First-principles data

At the r²SCAN level, SrNi$_{2}$Ir [Pmmn] shows a nearest neighbours (Ni–Ir) of 2.38 Å and a nearest neighbours (Sr–Ni) of 2.93 Å.
At the r²SCAN level, La$_{3}$Pd$_{2}$Si$_{2}$N$_{3}$ [I4/mmm] shows a nearest neighbours (Si–N) of 1.74 Å, a nearest neighbours (Pd–Si) of 2.41 Å and a nearest neighbours (La–N) of 2.46 Å.
At the r²SCAN level, Ba$_{3}$AgIn$_{3}$ [C2/m] shows a nearest neighbours (Ag–In) of 2.91 Å, a nearest neighbours (In–In) of 2.91 Å and a nearest neighbours (Ba–In) of 3.58 Å.
At the r2SCAN+rVV10 level, MgZnSe2 [Pnma] shows a nearest neighbours (Zn–Se) of 2.40 Å and a nearest neighbours (Mg–Se) of 2.53 Å.
At the r2SCAN+rVV10 level, Cs(NH$_{3}$)$_{2}$Te [C2/c] shows a nearest neighbours (N–H) of 1.02 Å, a nearest neighbours (H–Te) of 2.88 Å and a nearest neighbours (Cs–N) of 3.27 Å.
At the r2SCAN+rVV10 level, K2EuBr4 [Pbam] shows a nearest neighbours (Eu–Br) of 2.97 Å and a nearest neighbours (K–Br) of 3.24 Å.
At the r²SCAN level, Na$_{3}$LiU$_{2}$S$_{6}$ [C2/m] shows a nearest neighbours (U–S) of 2.70 Å, a nearest neighbours (Li–S) of 2.81 Å and a nearest neighbours (Na–S) of 2.85 Å.
According to r²SCAN, Tb5Ge3C [P63/mcm] has a nearest neighbours (Tb–C) of 2.49 Å and a nearest neighbours (Tb–Ge) of 3.03 Å.
At the r²SCAN level, Ag$_{3}$CuSe$_{2}$ [Ibam] shows a nearest neighbours (Cu–Se) of 2.35 Å and a nearest neighbours (Ag–Se) of 2.55 Å.
At the r²SCAN level, Ca$_{2}$Zn$_{3}$In [Cm] shows a nearest neighbours (Zn–Zn) of 2.61 Å, a nearest neighbours (Zn–In) of 2.72 Å and a nearest neighbours (Ca–Zn) of 3.12 Å.
At the r²SCAN level, antifluorite Mg$_{2}$C shows a nearest neighbours (Mg–C) of 2.35 Å.
At the r2SCAN+U level, VO2 [I4/m] shows a nearest neighbours (V–O) of 1.77 Å.
At the r²SCAN level, Rb3Cr2US6 [No. 12] shows a nearest neighbours (Cr–S) of 2.53 Å, a nearest neighbours (U–S) of 2.73 Å and a nearest neighbours (Rb–S) of 3.19 Å.
According to r2SCAN+rVV10, C$_{12}$H$_{23}$BrO$_{3}$ [P-1] has a nearest neighbours (H–O) of 0.98 Å, a nearest neighbours (C–H) of 1.09 Å, a nearest neighbours (C–O) of 1.42 Å and a nearest neighbours (C–Br) of 1.99 Å.
At the r²SCAN level, LiPdRhO4 [Imma] shows a nearest neighbours (Li–O) of 2.00 Å, a nearest neighbours (Pd–O) of 2.01 Å and a nearest neighbours (Rh–O) of 2.04 Å.
At the r²SCAN level, NpO$_{2}$ [Fm-3m] shows a nearest neighbours (Np–O) of 2.35 Å.